{"formula": "tetragonal MgNiCu2", "sg": "P4/mmm, no. 123", "xc": "r²SCAN", "Ni 3d partial density of states at the Fermi level per eV per Ni atom": 0.27, "Cu 3d partial density of states at the Fermi level per eV per Cu atom": 0.053}
{"formula": "Heusler HoPd2Sn", "xc": "r²SCAN", "Ho 5d partial density of states at the Fermi level per eV per Ho atom": 0.52, "Pd 4d partial density of states at the Fermi level per eV per Pd atom": 0.28, "Sn 5s partial density of states at the Fermi level per eV per Sn atom": 0.031, "Sn 5p partial density of states at the Fermi level per eV per Sn atom": 0.55}
{"formula": "rhombohedral SrCu2In", "sg": "R-3m, no. 166", "xc": "r²SCAN", "Sr 4d partial density of states at the Fermi level per eV per Sr atom": 0.51, "Cu 3d partial density of states at the Fermi level per eV per Cu atom": 0.13, "In 5s partial density of states at the Fermi level per eV per In atom": 0.034, "In 5p partial density of states at the Fermi level per eV per In atom": 0.91}
{"formula": "tetragonal AgIn4Sn4", "sg": "I-42m, no. 121", "xc": "r²SCAN", "Ag 4d partial density of states at the Fermi level per eV per Ag atom": 0.066, "In 5s partial density of states at the Fermi level per eV per In atom": 0.087, "In 5p partial density of states at the Fermi level per eV per In atom": 0.35, "Sn 5s partial density of states at the Fermi level per eV per Sn atom": 0.055, "Sn 5p partial density of states at the Fermi level per eV per Sn atom": 0.58}
{"formula": "MnFe6Ge6", "sg": "P6/mmm", "xc": "r²SCAN", "Mn 3d partial density of states at the Fermi level per eV per Mn atom": 0.26, "Fe 3d partial density of states at the Fermi level per eV per Fe atom": 0.52, "Ge 4s partial density of states at the Fermi level per eV per Ge atom": 0.061, "Ge 4p partial density of states at the Fermi level per eV per Ge atom": 0.19}
{"formula": "Er2Ni2Al", "sg": "Immm", "xc": "r²SCAN", "Er 5d partial density of states at the Fermi level per eV per Er atom": 0.49, "Ni 3d partial density of states at the Fermi level per eV per Ni atom": 0.44, "Al 3p partial density of states at the Fermi level per eV per Al atom": 0.60}
{"formula": "hexagonal TiTaGaN", "sg": "P-6m2, no. 187", "xc": "r²SCAN", "Ti 3d partial density of states at the Fermi level per eV per Ti atom": 0.93, "Ta 5d partial density of states at the Fermi level per eV per Ta atom": 0.68, "Ga 4s partial density of states at the Fermi level per eV per Ga atom": 0.033, "Ga 4p partial density of states at the Fermi level per eV per Ga atom": 0.12, "N 2p partial density of states at the Fermi level per eV per N atom": 0.098}
{"formula": "Y3Mg2Pd2CuAl", "sg": "Amm2", "xc": "r²SCAN", "Y 4d partial density of states at the Fermi level per eV per Y atom": 1.01, "Pd 4d partial density of states at the Fermi level per eV per Pd atom": 0.14, "Cu 3d partial density of states at the Fermi level per eV per Cu atom": 0.10, "Al 3p partial density of states at the Fermi level per eV per Al atom": 0.76}
{"formula": "Pt2CrAl", "sg": "P4/mmm", "xc": "r²SCAN", "Pt 5d partial density of states at the Fermi level per eV per Pt atom": 0.21, "Cr 3d partial density of states at the Fermi level per eV per Cr atom": 0.38, "Al 3p partial density of states at the Fermi level per eV per Al atom": 0.12}
{"formula": "monoclinic Ca2LaYS4", "sg": "P2/m, no. 10", "xc": "r²SCAN", "Ca 3d partial density of states at the Fermi level per eV per Ca atom": 0.26, "La 5d partial density of states at the Fermi level per eV per La atom": 0.93, "La 4f partial density of states at the Fermi level per eV per La atom": 0.15, "Y 4d partial density of states at the Fermi level per eV per Y atom": 0.94, "S 3p partial density of states at the Fermi level per eV per S atom": 0.062}
{"formula": "Ti6FeNi5", "sg": "P2/m", "xc": "r²SCAN", "Ti 3d partial density of states at the Fermi level per eV per Ti atom": 1.04, "Fe 3d partial density of states at the Fermi level per eV per Fe atom": 0.56, "Ni 3d partial density of states at the Fermi level per eV per Ni atom": 0.57}
{"formula": "Ba2PtZn3Ga4", "sg": "P-4m2", "xc": "r²SCAN", "Ba 5d partial density of states at the Fermi level per eV per Ba atom": 0.57, "Pt 5d partial density of states at the Fermi level per eV per Pt atom": 0.29, "Zn 3d partial density of states at the Fermi level per eV per Zn atom": 0.013, "Ga 4s partial density of states at the Fermi level per eV per Ga atom": 0.048, "Ga 4p partial density of states at the Fermi level per eV per Ga atom": 0.49}
{"formula": "tetragonal Sr2NiRh4Sn3", "sg": "P-4m2, no. 115", "xc": "r²SCAN", "Sr 4d partial density of states at the Fermi level per eV per Sr atom": 0.29, "Ni 3d partial density of states at the Fermi level per eV per Ni atom": 1.40, "Rh 4d partial density of states at the Fermi level per eV per Rh atom": 0.47, "Sn 5s partial density of states at the Fermi level per eV per Sn atom": 0.052, "Sn 5p partial density of states at the Fermi level per eV per Sn atom": 0.33}
{"formula": "orthorhombic HfMoMn", "sg": "Imma, no. 74", "xc": "r²SCAN", "Hf 5d partial density of states at the Fermi level per eV per Hf atom": 0.53, "Mo 4d partial density of states at the Fermi level per eV per Mo atom": 0.50, "Mn 3d partial density of states at the Fermi level per eV per Mn atom": 0.53}
{"formula": "LaCo2Al9", "sg": "P6/mmm", "xc": "r²SCAN", "La 5d partial density of states at the Fermi level per eV per La atom": 0.92, "La 4f partial density of states at the Fermi level per eV per La atom": 0.093, "Co 3d partial density of states at the Fermi level per eV per Co atom": 0.50, "Al 3p partial density of states at the Fermi level per eV per Al atom": 0.094}
{"formula": "monoclinic Ba3Zn2In3", "sg": "C2/m, no. 12", "xc": "r²SCAN", "Ba 5d partial density of states at the Fermi level per eV per Ba atom": 0.56, "Zn 3d partial density of states at the Fermi level per eV per Zn atom": 0.007, "In 5s partial density of states at the Fermi level per eV per In atom": 0.032, "In 5p partial density of states at the Fermi level per eV per In atom": 0.58}